compound & symmetry & functional & heat of formation [eV per atom] \\
\hline
YScAsSe & R3m & r2SCAN & -1.8 \\